Simulation summary

formula & symmetry & case & theory & remark & result \\
\hline
Cr3Te4 & No. 148 & - & DFT (LDA) & doubtful: it includes the strain energy of another functional's geometry & ΔHf -0.15 eV atom⁻¹ \\
HoRh & Pm-3m & - & DFT-r2SCAN & - & interband imaginary permittivity ε″ at 0.5 eV 79; interband imaginary permittivity ε″ at 0.75 eV 42; interband imaginary permittivity ε″ at 1 eV 34; interband imaginary permittivity ε″ at 1.25 eV 21; interband imaginary permittivity ε″ at 1.5 eV 15; interband imaginary permittivity ε″ at 2 eV 8.8 \\
C8H13N2O5P & Pc & - & r²SCAN+rVV10 & - & shortest H–O bond length 1.02 Å; shortest H–N bond length 1.05 Å; shortest C–H bond length 1.09 Å; shortest C–O bond length 1.23 Å; shortest C–N bond length 1.33 Å; shortest P–O bond length 1.51 Å \\
Mo2MgAg4Te8O24 & No. 1 & - & r²SCAN+U & - & VB effective density of states at 300 K 5.1e+20 per cm³; energy offset ΔE to the next same-spin valence band 0.32 eV; depth of the opposite-spin valence-band top below the VBM 0.07 eV \\
CoLiAs & No. 129 & - & DFT-r2SCAN & - & V/N 14.3 Å^3/atom \\
ε-silver vanadium oxide & - & - & r²SCAN+D4 & - & net magnetic moment μ 0.00 μ_B/atom \\
CuDy3GeSe7 & No. 173 & Cu-site Ni (Ni_Cu) & DD-RSH-CAM & 4f levels left out & charge-state transition level (0/1+) referenced to the VBM 2.01 eV; charge-state transition level (0/1+) under the CBM 0.27 eV \\
HoDyK2Se4 & No. 10 & - & r²SCAN+rVV10 & 4f levels left out & energy above the convex hull 0.0 meV/atom; mass density 5.30 g/cm3 \\
zirconium nitride (100)–ML molybdenum diselenide interface & - & - & r²SCAN+rVV10 with HSE06 band edges & this method failed a lab check: a barrier's change between two contacts, against spectra & Schottky barrier height for electrons 0.285 eV; Schottky barrier height for holes 1.52 eV \\
RbCdAuS2 & P2/c & - & r²SCAN+rVV10 shifted to the HSE06 gap & - & index of refraction at 589 nm approximately perpendicular to the bc-plane 2.32; principal refractive index at 589 nm (axis inclined 3° to c) 2.34; refractive index nb at 589 nm 2.36 \\
C49-TiSi2(021)/Si(110):Cu_i (interface site) & - & 0.6×10¹⁴ atoms/cm² & DFT-r2SCAN & another sort of site lies lower; an idealized interface; this method failed its lab check & change in electron barrier height upon doping -0.05 eV \\
α-ferrous molybdate & - & neutral O vacancy (V_O) (site 4 of 5), relative to the pure elements, supercell of 24 atoms & DFT-PBEsol & - & energy of formation 4.19 eV \\
Al3NiRu2 & No. 123 & (101) surface plane, d_slab = 8.4 Å & WC & - & work function φ 3.85 eV \\
Sc2NiIr3 & R-3m & - & DFT-r2SCAN & - & number of 3d electrons per scandium atom in filled states 1.8; occupied Sc 3d band center relative to the Fermi level -2.66 eV; number of 3d electrons per nickel atom in filled states 8.8; occupied Ni 3d band center relative to the Fermi level -2.23 eV; number of 5d electrons per iridium atom in filled states 8.0; occupied Ir 5d band center relative to the Fermi level -3.35 eV \\
InAu2Fe & No. 47 & +3% strain applied along the [100] axis & BEEF-vdW & - & DOS within ~0.4 eV of EF 0.628 states/eV per atom; maximum atom-resolved spin moment 2.606 Bohr magnetons \\
AgSrO2 & No. 12 & at a temperature of 300 K & DFT-r2SCAN & - & heat-carrier mean free path (median) 18 nm; median group velocity of heat-carrying phonons 2.0 km s⁻¹; median τph (heat carriers) 11 ps \\